AlSc3Zn2 in P4/mmm | r2SCAN | elastic constant C11: 114 GPa | elastic constant C12: 62.8 GPa | elastic constant C13: 70.5 GPa | elastic constant C33: 105 GPa | elastic constant C44: 83.8 GPa | elastic constant C66: 81.7 GPa
MoN2 in P-6m2, -1% biaxial strain in the (0001) plane | PBEsol | mean atomic volume: 9.2 Å³/atom
cadmium(II) oxide in P6_3/m, (10-10) surface plane, d_slab = 4.9 Å | HSE06 | surface ionization energy: 4.82 eV
Mg7S5Se2 in R-3m, (0001)-plane biaxial strain: -1.6% | PBEsol | computed min. direct gap: 2.800 eV
lithium zinc orthosilicate in Pc | HSE06 | net magnetization: 0.00 μB per atom
glauberite sodium calcium sulfate | r2SCAN | modulus of rigidity: 28.6 GPa | Young's modulus (Y): 71.9 GPa | Poisson's ratio ν: 0.26 | D_calc: 2.82 g/cm3 | K: 47.6 GPa | universal anisotropy index A^U: 0.63 [experiment: density = 2.85 g/cm³ (glauberite)]
Sr3MgIn in Cmcm, (001) surface, 5.8 Å film | PBEsol | surface energy γ: 0.51 J m⁻²
Na2Sc2Se6U in C2/m | r2SCAN+rVV10 | magnitude of the spin contribution to the uranium magnetic moment in the presence of SOC: 1.84 μB
Ba2InZn2 in Immm | r2SCAN | elastic constant C44: 11.8 GPa | elastic constant C55: 9.0 GPa | elastic constant C66: 25.2 GPa
ordered Ba2Sb0.5P0.5 in P4/mmm | r2SCAN+rVV10 | Ba 5d contribution to N(EF) in states per eV per Ba atom: 0.61 | Sb 5s contribution to N(EF) in states per eV per Sb atom: 0.021 | Sb 5p contribution to N(EF) in states per eV per Sb atom: 0.082 | P 3p contribution to N(EF) in states per eV per P atom: 0.073
barium titanium oxide in Amm2, oxygen vacancy (VO), 4e Wyckoff site, (x, y, z) = (0.5, 0.24, 0.27) | DD-RSH-CAM (remark: further charges may be stable; By its imaginary polar vibration the perfect crystal would distort at 0 K, and these numbers are for the undistorted form) | transition level ε(2+/+) measured from the VBM: 3.73 eV
danburite (B2CaO8Si2) | HSE06 | high-frequency dielectric constant: 2.64 | optical refractive index: 1.62 | double refraction: 0.005 | sub-gap reflectivity R: 0.057 | clamped-ion polarisability: 11.5 Å³ per formula unit [experiment: refractive index = 1.633 (danburite, at 589 nm), size of the birefringence = 0.006 (danburite, single crystal, at 589 nm, approximate, yellow natural gem)]